{"formula": "lanthanum hafnate", "sg": "No. 4", "xc": "HSE06", "unit-cell volume (44 atoms) [Å³]": 627.4, "volume per atom [Å³]": 14.26}
{"formula": "Hf2Zr4PtAu3Ni2Al6", "sg": "No. 8", "xc": "SevenNet-l3i5 (machine-learned potential)", "conventional cell volume [Å³]": 641.4, "number of formula units Z": 2}
{"formula": "YCuSi", "sg": "No. 194", "xc": "PBEsol", "volume of the unit cell (6 atoms) [Å³]": 108.1}
{"formula": "C8H26B2N4", "sg": "No. 2", "xc": "r2SCAN+rVV10", "unit cell volume (Z = 1) [Å³]": 292.6}
{"formula": "In2Al3P4As", "sg": "R3m", "xc": "PET-OMat-S (machine-learned potential)", "volume of the conventional unit cell (hexagonal axes) [Å³]": 704.8, "number of atoms in the cell": 30}
{"formula": "face-centered cubic copper", "xc": "MEAM (force field)", "unit cell volume (4 atoms) [Å³]": 47.17, "volume per atom [Å³]": 11.79}
{"formula": "Ba2Sr2Ni8V7MoO32", "sg": "No. 1", "xc": "r2SCAN+U", "unit-cell volume (52 atoms) [Å³]": 633.9, "volume per atom [Å³]": 12.19}
{"formula": "Lu5InWO12", "sg": "P1", "xc": "r²SCAN", "volume of the conventional unit cell [Å³]": 242.0, "number of formula units Z": 1, "volume per atom [Å³]": 12.74}
{"formula": "Pb3CdS2Se2", "sg": "No. 160", "xc": "r²SCAN", "volume of the unit cell (hexagonal axes) [Å³]": 631.7, "number of atoms in the cell": 24, "volume per atom [Å³]": 26.32}
{"formula": "SrCaIBr3", "sg": "Pc", "xc": "r2SCAN+rVV10", "unit cell volume [Å³]": 396.8, "number of formula units Z": 2}
{"formula": "Cu2HgSnTeSe3", "sg": "No. 8", "xc": "MACE-MPA-0 (machine-learned potential)", "cell volume [Å³]": 431.7, "number of atoms in the cell": 16}
{"formula": "NiCr3O6", "sg": "P-1", "xc": "r2SCAN+U", "unit cell volume [Å³]": 193.0, "number of atoms in the cell": 20, "volume per atom [Å³]": 9.650}
{"formula": "niobium", "sg": "No. 229", "xc": "RPBE", "unit-cell volume (2 atoms) [Å³]": 36.89}
{"formula": "V2PdAgS4", "sg": "No. 164", "xc": "PET-MAD-S 1.6 (machine-learned potential)", "volume of the conventional unit cell [Å³]": 132.1, "number of formula units Z": 1}
{"formula": "Cs2Li5Pt10", "sg": "No. 38", "xc": "r²SCAN", "unit cell volume (Z = 2) [Å³]": 654.8}
{"formula": "GeS", "sg": "F-43m", "xc": "r2SCAN+rVV10", "cell volume V [Å³]": 218.3, "number of atoms in the cell": 8}
{"formula": "PtIn2", "sg": "No. 140", "xc": "LDA", "cell volume V (Z = 4) [Å³]": 235.8}
{"formula": "InBr3", "sg": "P63/m", "xc": "r²SCAN", "volume of the conventional unit cell [Å³]": 288.2, "number of atoms in the cell": 8}
{"formula": "Rb4BrF3", "sg": "No. 221", "xc": "PBE", "unit-cell volume [Å³]": 242.8, "number of formula units Z": 1}
{"formula": "K3La2BiS6", "sg": "No. 12", "xc": "r2SCAN+rVV10", "unit cell volume (Z = 2) [Å³]": 672.5}
{"formula": "Na2ZnSiTe4", "sg": "No. 82", "xc": "r²SCAN", "volume of the conventional unit cell [Å³]": 525.4, "number of atoms in the cell": 16, "volume per atom [Å³]": 32.84}
{"formula": "kamiokite (Fe2Mo3O8)", "xc": "r2SCANh", "volume of the unit cell [Å³]": 287.3, "number of formula units Z": 2}
{"formula": "Co2IBr3", "sg": "No. 5", "xc": "r2SCAN+U", "conventional cell volume [Å³]": 397.3, "number of formula units Z": 2}
{"formula": "MoSi2C3", "sg": "No. 156", "xc": "LDA", "cell volume V (12 atoms) [Å³]": 130.5}